Calculated properties

(OF2)(CF4) [P21]
functional: HSE06+D3
calculated direct gap E_g^dir: 6.60 eV
D_calc: 1.80 g/cc
decomposition energy (negative if stable): 30 meV atom⁻¹